[r2SCAN+rVV10 shifted to the HSE06 gap] ordered Sr0.25Ca0.75Se [P4/mmm, #123]: photon energy at which the direct absorption coefficient reaches 1 μm⁻¹ = 3.76 eV, calculated offset of the absorption onset above the band gap = 0.79 eV, photon energy at which the direct absorption coefficient reaches 10 μm⁻¹ = 3.93 eV, α_dir(589 nm) = 0.00 per μm, limiting efficiency of a 0.5-micrometre-thick solar cell based on the direct absorption spectrum = 0.6 %
[r2SCAN shifted to the HSE06 gap] AcHF10B2 [P2_1/m, #11]: photon energy at which the direct absorption coefficient reaches 1 μm⁻¹ = 10.53 eV, calculated offset of the absorption onset above the band gap = 0.48 eV, photon energy at which the direct absorption coefficient reaches 10 μm⁻¹ = 11.37 eV, α_dir(589 nm) = 0.00 per μm, limiting efficiency of a 0.5-micrometre-thick solar cell based on the direct absorption spectrum = 0.0 %
[r2SCAN shifted to the HSE06 gap] NbTiRbO5 [Pnma, #62]: photon energy at which the direct absorption coefficient reaches 1 μm⁻¹ = 4.64 eV, calculated offset of the absorption onset above the band gap = 0.22 eV, photon energy at which the direct absorption coefficient reaches 10 μm⁻¹ = 5.00 eV, α_dir(589 nm) = 0.00 per μm, limiting efficiency of a 0.5-micrometre-thick solar cell based on the direct absorption spectrum = 0.0 %
[r2SCAN shifted to the HSE06 gap] 75R-SiC: photon energy at which the direct absorption coefficient reaches 1 μm⁻¹ = 4.70 eV, calculated offset of the absorption onset above the band gap = 1.84 eV, photon energy at which the direct absorption coefficient reaches 10 μm⁻¹ = 5.32 eV, α_dir(589 nm) = 0.00 per μm, limiting efficiency of a 0.5-micrometre-thick solar cell based on the direct absorption spectrum = 0.0 %
[r2SCAN shifted to the HSE06 gap] NbTiLaO6 [Pna2_1, #33]: photon energy at which the direct absorption coefficient reaches 1 μm⁻¹ = 4.53 eV, calculated offset of the absorption onset above the band gap = 0.08 eV, photon energy at which the direct absorption coefficient reaches 10 μm⁻¹ = 4.70 eV, α_dir(589 nm) = 0.00 per μm, limiting efficiency of a 0.5-micrometre-thick solar cell based on the direct absorption spectrum = 0.0 %
[r2SCAN+rVV10 shifted to the HSE06 gap] Cu2CsAtCl2 [P2_1/m, #11]: photon energy at which the direct absorption coefficient reaches 1 μm⁻¹ = 3.31 eV, calculated offset of the absorption onset above the band gap = 0.28 eV, photon energy at which the direct absorption coefficient reaches 10 μm⁻¹ = 3.96 eV, α_dir(589 nm) = 0.00 per μm, limiting efficiency of a 0.5-micrometre-thick solar cell based on the direct absorption spectrum = 2.5 %
[r2SCAN+rVV10 shifted to the HSE06 gap] Sr2BaCs3Br9 [P-3m1, #164]: photon energy at which the direct absorption coefficient reaches 1 μm⁻¹ = 5.58 eV, calculated offset of the absorption onset above the band gap = 0.25 eV, photon energy at which the direct absorption coefficient reaches 10 μm⁻¹ = 6.38 eV, α_dir(589 nm) = 0.00 per μm, limiting efficiency of a 0.5-micrometre-thick solar cell based on the direct absorption spectrum = 0.0 %
[r2SCAN+rVV10 shifted to the HSE06 gap] Cu2LiFrCl4 [I222, #23]: photon energy at which the direct absorption coefficient reaches 1 μm⁻¹ = 4.85 eV, calculated offset of the absorption onset above the band gap = 0.92 eV, photon energy at which the direct absorption coefficient reaches 10 μm⁻¹ = 5.12 eV, α_dir(589 nm) = 0.00 per μm, limiting efficiency of a 0.5-micrometre-thick solar cell based on the direct absorption spectrum = 0.0 %